[DFT-r2SCAN] Sr2Pd4GaGe3 (P-4m2): volume of the conventional unit cell = 197.6 Å³, number of atoms in the cell = 10
[GFN1-xTB (tight binding)] orthorhombic PbSe (Cmcm, orthorhombic) (remark: doubtful: it relaxed to a cell whose proportions differ from the given one's by over 8%): unit cell volume = 207.4 Å³, number of atoms in the cell = 8
[r²SCAN+rVV10] monoclinic Sr4LaO(BO3)3 (Cm, monoclinic): cell volume V (Z = 2) = 519.1 Å³
[DFT-r2SCAN] RuGa2 (I4/mmm): unit cell volume (Z = 2) = 83.82 Å³
[r²SCAN+rVV10] AgHgSbSe2 (P21/m): unit cell volume = 284.2 Å³, number of atoms in the cell = 10, volume per atom = 28.42 Å³
[DFT-HSE06] cubic VRh (Pm-3m, cubic): volume of the unit cell (Z = 1) = 28.21 Å³
[DFT-r2SCAN] monoclinic IrAsP (P21/c, monoclinic): conventional cell volume = 197.4 Å³, number of formula units Z = 4
[PET-OMat-S (machine-learned potential)] cubic TiMoCoAl (F-43m, cubic): cell volume V (Z = 4) = 229.2 Å³
[DFT-r2SCAN] rhombohedral CsRbRe2O8 (R-3m, rhombohedral): volume of the conventional unit cell (hexagonal axes) = 726.8 Å³, number of formula units Z = 3
[DFT-r2SCAN] tetragonal SmMg3Rh2Hg2 (P4/mmm, tetragonal): unit cell volume = 303.8 Å³, number of formula units Z = 2
[MACE-MPA-0 (machine-learned potential)] rhombohedral Ga4AlNAs4 (R3m, rhombohedral): conventional cell volume (hexagonal axes) = 637.3 Å³, number of formula units Z = 3
[SevenNet-0 (machine-learned potential)] monoclinic La2Pd2Al3GaGe2 (C2, monoclinic): unit cell volume = 402.2 Å³, number of formula units Z = 2, volume per atom = 20.11 Å³